Calculated properties

When CaRh2B2 (space group I4/mmm) is calculated with r²SCAN, the colour CIELAB (L*) is 69, the colour CIELAB (a*) is -1, the colour CIELAB (b*) is 9 and the colour CIELAB (C*) is 9.

When Sc2(SeO3)3·3H2O (space group R3c) is calculated with r²SCAN (remark: signs depend on the cell's orientation), the piezoelectric strain coefficient (d15) is 5.8 pC/N, the piezoelectric strain coefficient (d22) is -5.0 pC/N, the piezoelectric strain coefficient (d31) is -1.2 pC/N and the piezoelectric strain coefficient (d33) is 14.0 pC/N.